First-principles data

compound & space group & theory & remark & result \\
\hline
Nb$_2$TaW$_5$ & Cmmm, No. 65 & r2SCAN & - & cell volume V (32 atoms) 530.5 Å³; volume per atom 16.58 Å³ \\
CoGe$_3$La & I4mm, No. 107 & PBEsol & - & unit cell volume (Z = 2) 181.0 Å³ \\
OsSi (osmium monosilicide) & Pm-3m, No. 221 & PET-OMat-S (machine-learned potential) & - & unit cell volume (2 atoms) 25.93 Å³; volume per atom 12.96 Å³ \\
Ca$_4$GePt$_4$Si$_3$ & R3, No. 146 & PBEsol & - & unit-cell volume (hexagonal axes) 765.2 Å³; number of formula units Z 3 \\
BiCo$_3$CuIn & P3m1, No. 156 & N12 & - & unit cell volume 84.13 Å³; number of formula units Z 1 \\
GaSbSn$_2$ & I-42d, No. 122 & r2SCAN+rVV10 & - & unit cell volume 509.6 Å³; number of formula units Z 4 \\
AlAs$_3$Ga$_3$Sb & Amm2, No. 38 & PBEsol & - & unit cell volume 386.0 Å³; number of formula units Z 2; volume per atom 24.12 Å³ \\
Fe$_2$Ge$_8$MnNi & Immm, No. 71 & r2SCAN & doubtful & cell volume (Z = 2) 410.2 Å³; volume per atom 17.09 Å³ \\
LiMgPdAl & F-43m & r2SCAN & - & unit-cell volume (16 atoms) 242.4 Å³ \\
Al$_5$Ta$_3$ & Pmmm, No. 47 & r2SCAN & - & unit cell volume 128.8 Å³; number of formula units Z 1; volume per atom 16.10 Å³ \\
Au$_2$FrRb & Amm2, No. 38 & r2SCAN & - & unit cell volume (8 atoms) 311.5 Å³ \\
BaGeF$_6$ (barium fluorogermanate) & R-3m, No. 166 & r2SCAN & - & volume of the unit cell (hexagonal axes) 331.7 Å³; number of formula units Z 3; volume per atom 13.82 Å³ \\
PdCl$_2$ (palladous chloride) & P4/mmm, No. 123 & PBE & - & unit cell volume 405.2 Å³; number of atoms in the cell 12; volume per atom 33.77 Å³ \\
AuSbSn$_2$ & R-3m, No. 166 & PBEsol & - & unit cell volume (hexagonal axes, Z = 3) 301.2 Å³ \\
CsKO2Cl & Cm & HSE06 & - & volume of the conventional unit cell (10 atoms) 279.1 Å³ \\
IrRuSi$_4$ & R-3m, No. 166 & PET-OMat-S (machine-learned potential) & doubtful: it relaxed to a cell whose proportions differ from the given one's by over 8% & conventional cell volume (hexagonal axes) 279.8 Å³; number of atoms in the cell 18 \\
Mg$_3$MnTe$_4$ & I-42m, No. 121 & r2SCAN & - & cell volume (16 atoms) 532.8 Å³ \\
NaCuI6 & P-1 & PBEsol+U & doubtful: it relaxed to a cell whose proportions differ from the given one's by over 8% & unit-cell volume 309.9 Å³; number of formula units Z 1 \\
Bi2WO6 & Cmc21 & r2SCAN & - & unit-cell volume 491.4 Å³; number of atoms in the cell 36 \\
YN & F-43m & PET-MAD-S 1.6 (machine-learned potential) & - & cell volume (Z = 4) 145.9 Å³; volume per atom 18.24 Å³ \\
Ag$_2$AlInS$_2$Se$_2$ & P1, No. 1 & PBEsol & - & unit-cell volume 190.6 Å³; number of formula units Z 1 \\
NbMoW2S4Se4 & P-6m2 & GFN1-xTB (tight binding) & - & cell volume 212.3 Å³; number of atoms in the cell 12 \\
CsRb$_3$Se$_6$ & Cm, No. 8 & MACE-MPA-0 (machine-learned potential) & doubtful: it relaxed to a cell whose proportions differ from the given one's by over 8% & unit-cell volume 748.6 Å³; number of formula units Z 2 \\
BNi$_2$RhY & P4/mmm, No. 123 & r2SCAN & - & volume of the unit cell 66.80 Å³; number of atoms in the cell 5 \\
TlGaTe$_2$ (thallium gallium ditelluride) & I4/mcm, No. 140 & OFR2 & - & unit-cell volume 483.0 Å³; number of atoms in the cell 16 \\
BaCu2S2 & I4/mmm & PET-MAD-S 1.6 (machine-learned potential) & - & unit cell volume (10 atoms) 190.1 Å³ \\
BaCr$_9$Ga$_3$O$_{19}$ & P6$_3$mc, No. 186 & r2SCAN+U & - & unit cell volume (Z = 2) 670.7 Å³; volume per atom 10.48 Å³ \\
NiRu$_2$ & P-3m1, No. 164 & LDA & - & conventional cell volume 36.90 Å³; number of atoms in the cell 3 \\
SrLaAlO$_4$ (lanthanum strontium aluminate) & I4mm, No. 107 & r2SCAN & - & unit cell volume (Z = 2) 177.4 Å³ \\
Ge$_2$La$_4$N & P2$_1$/m, No. 11 & r2SCAN & - & cell volume V (14 atoms) 409.2 Å³ \\
Sc2Ge3Br12 & P-3 & r2SCAN+rVV10 & - & unit cell volume 508.3 Å³; number of formula units Z 1; volume per atom 29.90 Å³ \\
IrPd2 & I4/mmm & r2SCAN & - & cell volume V 88.20 Å³; number of atoms in the cell 6 \\